First-principles data

* Bi2 Co1 Cu1 O6 (#15): r2SCAN+U+rVV10 mass per unit volume 8.57 g/cc, decomposition energy ΔEd (compound minus competing phases) 105 meV per atom
* Fe3 Ni2 (#71): DFT-r2SCAN ρλ along the worst axis 10.8 ×10⁻¹⁶ Ω m², spin polarisation of the current 80 %